Simulation summary

According to r2SCAN, rhombohedral Cd6ZnS2Se5 (space group R3m) ((0001)-plane biaxial strain: -2.4%) has a hole effective mass (harmonic mean over directions) of 0.313 mₑ, a strain energy of 9.668 meV atom⁻¹ and an avg. in-plane stress (+ = tension) of -2.271 GPa.
According to evGW0@r²SCAN, Ga2Sc2AlN5 (space group R3m) has a calculated E_g (direct) of 2.738 eV.
At the r2SCAN level, Mn6FeSnN2 (space group P4/mmm) shows a partial DOS of Mn 3d states at E_F per eV and Mn atom of 0.37, a partial DOS of Fe 3d states at E_F per eV and Fe atom of 0.36, a partial DOS of Sn 5s states at E_F per eV and Sn atom of 0.036, a partial DOS of Sn 5p states at E_F per eV and Sn atom of 0.27 and a partial DOS of N 2p states at E_F per eV and N atom of 0.12.
At the r2SCAN level, monoclinic Ca2PtAg (space group P2_1/m) shows an imaginary part of the dielectric constant due to interband transitions at 0.5 eV of 35, an imaginary part of the dielectric constant due to interband transitions at 0.75 eV of 21, an imaginary part of the dielectric constant due to interband transitions at 1 eV of 15, an imaginary part of the dielectric constant due to interband transitions at 1.25 eV of 14, an imaginary part of the dielectric constant due to interband transitions at 1.5 eV of 18 and an imaginary part of the dielectric constant due to interband transitions at 2 eV of 16.
According to r²SCAN+rVV10, the (10-4) monoclinic Sr2SiTe2S2 surface (space group P2_1/m) (Sr0.5Te0.5 (out of Sr2SiTe2S2) termination above half a plane of Sr2SiTe2S2, Sr1.5SiTe1.5S2 (out of Sr2SiTe2S2) and Sr2SiTe2S2) has a surface energy σ of 0.51 J m⁻².
According to HSE06, monoclinic hafnium trisulphide (HfS3) (space group P2_1/m) has a calculated bandgap energy of 1.99 eV. In experiments on HfS3 (P21/m), the optical gap is 2.8 eV (ZrSe3 type, optical absorption).
At the r2SCAN level, cubic NbFe4Pd (space group F-43m) shows an EFG tensor eigenvalue V_zz for Nb of 0.00 ×10²¹ V/m², an EFG tensor eigenvalue V_zz for Fe of -6.00 ×10²¹ V/m², a quadrupole asymmetry parameter for iron of 0.00 and an EFG tensor eigenvalue V_zz for Pd of 0.00 ×10²¹ V/m².
At the r²SCAN+rVV10 level, RbAuBr3 (space group C2/m) shows an energy above the convex hull of 0.0 meV atom⁻¹, a cohesive energy (E_coh) of 2.78 eV/atom, a crystal density of 5.35 g cm⁻³ and a heat of formation with spin-orbit effects included of -0.955 eV/atom.
At the r2SCAN level, orthorhombic Ru2HfSi (space group Cmcm) shows a magnitude of the Hf quadrupole coupling constant of 641 MHz, a highest ν_NQR(Hf) of 131 MHz, an EFG tensor eigenvalue V_zz for Si of 2.33 ×10²¹ V/m² and a quadrupole asymmetry parameter for silicon of 0.74.
At the rMS-RPBEl level, Au2AgSn4 (space group R-3m) shows a calculated bandgap energy of 0.00 eV.
According to r2SCAN, trigonal KCoCdH6 (space group P312) has an energy above the convex hull of 6 meV atom⁻¹, a cohesive energy (E_coh) of 2.42 eV/atom and a crystal density of 3.34 g cm⁻³.
At the r2SCAN level, La(CN2)Cl (space group P21/m) shows an electron occupation of the 5d subshell per lanthanum atom of 1.2, a normalized first moment of the occupied La 5d projected density of states about the VBM of -3.26 eV, an electron occupation of the 4f subshell per lanthanum atom of 0.2, a normalized first moment of the occupied La 4f projected density of states about the VBM of -1.97 eV, an electron occupation of the 2p subshell per carbon atom of 1.9 and a normalized first moment of the occupied C 2p projected density of states about the VBM of -4.52 eV.
According to r²SCAN+rVV10, tetragonal RbCuBr3 (space group I4/mmm) has a one-dimensional rms displacement of Rb atoms at 298 K of 0.173 angstrom, a one-dimensional rms displacement of Cu atoms at 298 K of 0.136 angstrom and a one-dimensional rms displacement of Br atoms at 298 K of 0.161 angstrom.
At the mBJ level, rock-salt baria shows a calculated E_g (direct) of 3.433 eV. Experiment gives it a smallest direct gap of 3.98 eV (NaCl type, single crystal, 2 K, direct gap at X point).
According to r2SCAN, tetragonal Rb2ScAgF6 (space group I4/mmm) has a unit cell dimension a of 6.238 angstrom and a length of lattice vector c of 8.820 angstrom.
According to r²SCAN+rVV10, the tetragonal HgI2(001)/monoclinic ZrO2(110) interface has a separation work of 0.33 J m⁻², a shortest nearest-neighbor distance across the interface of 3.04 angstrom and an interfacial dipole energy of -0.13 eV.
At the r2SCAN level, rhombohedral In3Al2N2P3 (space group R3m) (under uniaxial strain of +1.2% in the [1-100] direction) shows an average lateral strain of -0.342 %.
At the r2SCAN level, a neutral vacancy on the Pd sublattice (V_Pd) in tetragonal PdPt3 (space group I4/mmm) (μ_Pd at the Pd-rich limit) shows an E_form of 0.86 eV.
At the HSE06 level, C on Sb's site in GaAl2Sb3 (space group Cc) (site 4a at 0.12 0.25 0.88) shows a (-/0) defect level above the top of the valence band of 0.03 eV and a (-/0) defect level below the bottom of the conduction band of 1.56 eV.
According to r2SCAN, YZnNiPb2 (space group I-4m2) has a DOS near E_F (about ±0.2 eV) of 0.271 states/eV per atom.
According to r2SCAN, VRhIrZn (space group F-43m) has a net magnetization of 0.22 T and a DOS spin polarization at E_F of 97 %.
At the r2SCAN level, tetragonal Rh4AgGa5 (space group P4/mmm) shows a C11 of 243 GPa, a C12 of 124 GPa, a C13 of 139 GPa, a C33 of 176 GPa, a C44 of 41.7 GPa and a C66 of 55.4 GPa.
At the r²SCAN+U level, cubic calcium copper titanium oxide (CaCu3Ti4O12) (space group Im-3) shows a maximum local magnetic moment of 0.69 μB, a net magnetization of 0.00 T and a ferromagnetic stabilization energy relative to the lowest competing magnetic order of -3 meV per magnetic atom. When CaCu3Ti4O12 (Im-3) is measured, the ordered moment is 1 μB (perovskite-like, powder, for Cu, neutron diffraction).
At the PET-MAD-S 1.6+D3(BJ) (machine-learned potential) level, a two-dimensional (2D) nanosheet of trigonal InSiS3 (space group P-31m) (thickness of 2 layers) shows a cleavage energy E_cl of 0.33 J m⁻².
At the r2SCAN level, tetragonal MgHfZr2N (space group P4/mmm) shows a bare intraband plasma frequency ħω_p of 3.74 eV, a smallest principal Drude plasma energy ħω_p of 3.54 eV, a position of the lowest plasmon resonance of 16.13 eV, an absorptance averaged over the solar spectrum in the opaque limit of 47 %, a T_vis of a 10 nm film of 25 % and a hyperbolic bandwidth of 0.00 eV.
According to r²SCAN+rVV10, BaCeP2 (space group R-3m) has an atomic volume of 28.7 Å³ per atom.
At the r2SCAN level, orthorhombic Ca2Ge3 (space group Cmcm) shows an imaginary part of the dielectric constant due to interband transitions at 3 eV of 14 and an imaginary part of the dielectric constant due to interband transitions at 5 eV of 7.0.
According to r²SCAN+U, rhombohedral Ag2Mn(BO3)2 (space group R-3) has an EFG tensor eigenvalue V_zz for Ag of -2.31 ×10²¹ V/m², a quadrupole asymmetry parameter for silver of 0.00, an EFG tensor eigenvalue V_zz for Mn of 0.32 ×10²¹ V/m², a quadrupole asymmetry parameter for manganese of 0.00, a magnitude of the Mn quadrupole coupling constant of 2.54 MHz and a highest ν_NQR(Mn) of 0.761 MHz.
At the HSE06 level, FeIr2Zn (space group R-3m) (spins up-up-down-down) shows a maximum atom-resolved spin moment of 3.432 μB.
At the r²SCAN+U level, Na7Co2O6 (space group Cc) shows a hole effective mass along b of 34 mₑ.
At the r²SCAN + spin-orbit coupling level, orthorhombic Zr3FeIr2 (space group Cmmm) shows a MAE per unit volume of 1.15 MJ/m³, a magnetocrystalline energy of 0.75 meV per magnetic atom and a spin magnetization of 0.16 T.
At the r²SCAN+U level, monoclinic manganese(IV) carbonate (Mn(CO3)2) (space group P2_1/c) (for T = 600 K) shows a κ_L along a in a single 100 nm grain of 4.9 W/m-K, a lattice contribution to the thermal conductivity along b within one grain of size 100 nm of 1.4 W/m-K and a lattice contribution to the thermal conductivity along c within one grain of size 100 nm of 3.7 W/m-K.